Calculated properties

r2SCAN gives LiCa2FeN2 (space group P4_2/mcm) a unit cell volume of 185.9 Å³, a number of atoms in the cell of 12 and a volume per atom of 15.49 Å³. r2SCAN predicts that Sr4TeSe3 (space group P4/mmm) has a unit cell volume of 262.0 Å³, a number of formula units Z of 1 and a volume per atom of 32.75 Å³. GFN1-xTB (tight binding) gives rock-salt InAs (space group Fm-3m) a unit cell volume of 156.0 Å³ and a number of formula units Z of 4. PET-OMAD-S (machine-learned potential) predicts that Mg5RhCu (space group P4/mmm) has a unit cell volume of 131.1 Å³, a number of atoms in the cell of 7 and a volume per atom of 18.72 Å³. r2SCAN gives CrPd3Au4 (space group Immm) a unit cell volume (Z = 2) of 258.7 Å³. MEAM (force field) gives FeCo3Ni2 (space group C2/m) a unit cell volume of 134.1 Å³, a number of formula units Z of 2 and a volume per atom of 11.17 Å³. r2SCAN predicts that PaOs3B (space group P-6m2) has a unit cell volume (Z = 1) of 75.55 Å³. r2SCAN predicts that CaZr7Ta8C16 (space group P-1) has a unit cell volume of 386.6 Å³, a number of atoms in the cell of 32 and a volume per atom of 12.08 Å³. r2SCAN gives ordered In0.2Ga0.4Al0.4As (space group I-4m2) a unit cell volume (20 atoms) of 477.6 Å³. r2SCAN gives Na2CuAsS4 (space group I-42m) a unit cell volume (16 atoms) of 363.4 Å³ and a volume per atom of 22.71 Å³. PBEsol gives YScAl2N4 (space group C2/m) a unit cell volume (Z = 2) of 169.0 Å³ and a volume per atom of 10.56 Å³. r2SCAN predicts that Sn2O (space group P-3m1) has a unit cell volume of 59.00 Å³ and a number of formula units Z of 1. r2SCAN gives NaAgAl2S4 (space group I-42m) a unit cell volume (Z = 2) of 349.6 Å³ and a volume per atom of 21.85 Å³. r²SCAN+rVV10 gives KNi2Te3 (space group R-3m) a unit cell volume (hexagonal axes) of 962.6 Å³ and a number of atoms in the cell of 36. PET-MAD-S 1.6+D3(BJ) (machine-learned potential) predicts that ordered HgSn0.5Si0.5P2 (space group Ama2) has a unit cell volume (32 atoms) of 733.4 Å³. HSE06 gives K2TiWN4 (space group I-4) a unit cell volume (Z = 2) of 278.8 Å³. r2SCAN gives BeGa2O4 (space group I-42d) a unit cell volume (28 atoms) of 281.1 Å³. PET-OMat-S (machine-learned potential) predicts that Ru2Co (space group P-62m) has a unit cell volume (Z = 2) of 76.24 Å³. PET-OMAD-S (machine-learned potential) gives ZrSnHf2Si2O12 (space group C2) a unit cell volume (Z = 2) of 727.2 Å³. PBEsol gives HgV2O6 (space group C2/m) a unit cell volume of 253.3 Å³, a number of formula units Z of 2 and a volume per atom of 14.07 Å³. optPBE-vdW gives HfTiNi2Si2 (space group Amm2) a unit cell volume (12 atoms) of 177.7 Å³. WC predicts that LiNaO (space group P4/nmm) has a unit cell volume of 61.92 Å³ and a number of formula units Z of 2. PBE gives HfGeN2 (space group P4/mmm) a unit cell volume (4 atoms) of 47.79 Å³. r²SCANh gives LiMgAlF6 (space group P312) a unit cell volume of 87.12 Å³ and a number of atoms in the cell of 9. PET-OMAD-S (machine-learned potential) gives GaAlN2 (space group C2/m) a unit cell volume of 141.7 Å³ and a number of formula units Z of 4. r²SCAN+U gives Mg30MnCrO32 (space group P4/mmm) a unit cell volume of 601.6 Å³ and a number of formula units Z of 1. r2SCAN gives defect chalcopyrite HgAl2S4 a unit cell volume (14 atoms) of 318.6 Å³. PET-OMat-S (machine-learned potential) gives PtPd3Te8 (space group P-3m1) a unit cell volume (12 atoms) of 306.7 Å³ and a volume per atom of 25.56 Å³. PBEsol gives Y2AlAs3 (space group P-6m2) a unit cell volume (Z = 1) of 134.7 Å³. r²SCAN+rVV10 predicts that CsLi2BaCl5 (space group P4/mmm) has a unit cell volume of 236.8 Å³ and a number of atoms in the cell of 9. PBEsol gives Tl2Cd2(SO4)3 (space group P213) a unit cell volume (76 atoms) of 1123 Å³. r²SCAN+D3(BJ) predicts that Cd2ZnSSe2 (space group I-4m2) has a unit cell volume (12 atoms) of 301.8 Å³.